Simulation summary

Cu1 Mg4 Rh1 (space group I422), strained +2.25% in shear between [110] and [001]
functional: r2SCAN
lowest zone-center optical phonon frequency (negative if imaginary): 98.87 cm-1

Fe1 La3 Sb1 (space group P4mm)
functional: PET-OMat-S (machine-learned potential)
lowest zone-center optical phonon frequency (negative if imaginary): 50.08 cm-1